Calculated properties

Crystal, Space group, Case, experiment, Functional, Result
U2Ru3Si (uranium ruthenium silicide), "R-3m, no. 166", -, -, PBE, D_calc 13.44 g/cm³; energy above the lowest-energy combination of other phases -87 meV atom⁻¹; cohesive energy (E_coh) 6.75 eV/atom; N(EF) 1.41 per eV per atom
RhP2, Pa-3, no spin, "RhP2 (arsenopyrite, P21/c): density = 6.12 g/cm³ (298 K)", r²SCAN, D_calc 5.97 g/cm³; cohesive energy (E_coh) 4.64 eV/atom; N(EF) 0.58 per eV per atom
Cs4Co2Fe2O9 (cesium cobalt iron oxide), "C2, no. 5", -, -, r²SCAN+rVV10, D_calc 4.30 g/cm³; cohesive energy (E_coh) 4.45 eV/atom
sulfurous anhydride (SO2), "P4_12_12, no. 92", -, SO2 (phase not stated): density = 1.928 g/cm³ (82 K), r²SCAN+rVV10, D_calc 2.07 g/cm³; cohesive energy (E_coh) 3.99 eV/atom
Ge2O6Ti, "Pmn2_1, no. 31", -, -, r²SCAN, D_calc 5.51 g/cm³; energy above the lowest-energy combination of other phases 9 meV atom⁻¹; cohesive energy (E_coh) 5.59 eV/atom
Heusler HfRu2Sn, "Fm-3m, no. 225", -, -, PBE, D_calc 12.37 g/cm³; energy above the lowest-energy combination of other phases -138 meV atom⁻¹; cohesive energy (E_coh) 6.36 eV/atom; N(EF) 0.06 per eV per atom
Y-Th-Ni compound YThNi4, "P4/nmm, no. 129", -, -, r²SCAN, D_calc 9.04 g/cm³; energy above the lowest-energy combination of other phases 24 meV atom⁻¹; cohesive energy (E_coh) 5.14 eV/atom; N(EF) 0.44 per eV per atom
Ba2Pb2Ti3O10 (barium lead titanium oxide), "C2, no. 5", -, -, r²SCAN+rVV10, D_calc 7.21 g/cm³; energy above the lowest-energy combination of other phases 22 meV atom⁻¹; cohesive energy (E_coh) 6.12 eV/atom
Pt-Au-In compound PtAu7In2, "Amm2, no. 38", -, -, r²SCAN, D_calc 16.75 g/cm³; energy above the lowest-energy combination of other phases 40 meV atom⁻¹; cohesive energy (E_coh) 3.59 eV/atom; N(EF) 0.28 per eV per atom
Ba2BeIrO6 (barium beryllium iridium oxide), "P-3m1, no. 164", -, -, r²SCAN, D_calc 6.98 g/cm³; cohesive energy (E_coh) 5.35 eV/atom
LuAgO2 (lutetium silver oxide), "P6_3/mmc, no. 194", -, -, r²SCAN, D_calc 8.38 g/cm³; energy above the lowest-energy combination of other phases -4 meV atom⁻¹; cohesive energy (E_coh) 5.69 eV/atom
Ti5PtSb3, P63/mcm, -, -, r²SCAN, D_calc 8.15 g/cm³; cohesive energy (E_coh) 4.74 eV/atom; N(EF) 0.594 per eV per atom
LiFe2F6 (lithium iron fluoride), "C2, no. 5", -, -, r²SCAN+U, D_calc 3.77 g/cm³; energy above the lowest-energy combination of other phases 45 meV atom⁻¹
alpha-sodium manganese(III) oxide, -, -, "NaMnO2 (β, Pmmn): density = 4.2 g/cm³", PBE+U, D_calc 4.01 g/cm³
YCoB4 (yttrium cobalt boride), "Imma, no. 74", -, -, r²SCAN, D_calc 5.56 g/cm³; energy above the lowest-energy combination of other phases 89 meV atom⁻¹; cohesive energy (E_coh) 6.11 eV/atom; N(EF) 0.27 per eV per atom
NaCu2Sb2 (sodium copper antimonide), "P4/nmm, no. 129", -, -, r²SCAN+rVV10, D_calc 6.20 g/cm³; energy above the lowest-energy combination of other phases 62 meV atom⁻¹; cohesive energy (E_coh) 3.11 eV/atom; N(EF) 0.41 per eV per atom